Computed values

At the r2SCAN+rVV10 level, monoclinic ZnBeGe2N4 [No. 7] shows a pressure coefficient of the mean refractive index of -2.46 10⁻³ per GPa, a highest photoelastic stress coefficient of 4.07 per TPa, a maximum acousto-optic figure of merit M2 for longitudinal waves of 2.08 10⁻¹⁵ s³/kg and a maximum n⁷p²/(ρv) for Brillouin scattering of 24.0 10⁻⁹ m² s/kg.